First-principles data

At the DFT (PBEsol) level, GePtS3Se (No. 12) shows an effective mass of electrons of 0.35 m₀. According to r2SCAN meta-GGA, SrSnB12 (Fm-3m) has an effective mass of electrons of 0.30 m₀. At the WC level, ordered Li4Sn0.5Ge0.5O4 (No. 38) shows an effective mass of electrons of 0.56 m₀. At the r2SCAN meta-GGA level, Mo2S4V (No. 15) shows an effective mass of electrons of 2.80 m₀.